Computed values

Compound; Space group; Case; Functional; Remark; Result
double perovskite La2NiTiO6; -; at 600 K; r²SCAN+U; -; "lattice thermal conductivity (a) 2.5 W/(m K); lattice thermal conductivity (b) 2.1 W/(m K); lattice thermal conductivity (c) 2.4 W/(m K)"
Ba2SiS4; P21/m; at 300 K; r²SCAN+rVV10; -; "lattice thermal conductivity 1.3 W/(m K); isotopically pure lattice thermal conductivity 1.3 W/(m K); lattice thermal conductivity in 100 nm grains 0.99 W/(m K); lattice thermal diffusivity 0.94 mm²/s; isochoric heat capacity 1.39 MJ/(m³ K); heat capacity weighted anharmonic linewidth percent of frequency 2.6"
Rb3BP2; C2/c; at 300 K; r²SCAN+rVV10; -; "lattice thermal conductivity 0.73 W/(m K); isotopically pure lattice thermal conductivity 0.73 W/(m K); lattice thermal conductivity in 100 nm grains 0.59 W/(m K); lattice thermal diffusivity 0.63 mm²/s; isochoric heat capacity 1.16 MJ/(m³ K); heat capacity weighted anharmonic linewidth percent of frequency 5.8"
MnGeTeO6; P-31c; at 300 K; r²SCAN+U; -; "lattice thermal conductivity 11 W/(m K); isotopically pure lattice thermal conductivity 11 W/(m K); lattice thermal conductivity in 100 nm grains 6.7 W/(m K); lattice thermal diffusivity 4.0 mm²/s; isochoric heat capacity 2.63 MJ/(m³ K); heat capacity weighted anharmonic linewidth percent of frequency 1.2"
Sr3Fe2(SeO3)6; R-3c; at 600 K; r²SCAN+U; -; "lattice thermal conductivity 1.3 W/(m K); isotopically pure lattice thermal conductivity 1.3 W/(m K); lattice thermal conductivity in 100 nm grains 1.2 W/(m K); lattice thermal diffusivity 0.53 mm²/s; isochoric heat capacity 2.51 MJ/(m³ K); heat capacity weighted anharmonic linewidth percent of frequency 5.1"
Y2Se2S; Cmcm; at 300 K; r²SCAN; -; "lattice thermal conductivity (a) 3.4 W/(m K); lattice thermal conductivity (b) 2.4 W/(m K); lattice thermal conductivity (c) 1.8 W/(m K)"
BaPtRuO6; P312; at 300 K; r²SCAN; "metallic, and in good metals electrons carry most of the heat; the lattice part leaves out scattering by electrons, so may be too high"; "lattice thermal conductivity (a) 6.1 W/(m K); lattice thermal conductivity (b) 6.1 W/(m K); lattice thermal conductivity (c) 2.6 W/(m K)"
Cs2CdTe2; Ibam; at 300 K; r²SCAN+rVV10; -; "lattice thermal conductivity 0.63 W/(m K); isotopically pure lattice thermal conductivity 0.63 W/(m K); lattice thermal conductivity in 100 nm grains 0.53 W/(m K); lattice thermal diffusivity 0.69 mm²/s; isochoric heat capacity 0.91 MJ/(m³ K); heat capacity weighted anharmonic linewidth percent of frequency 3.6"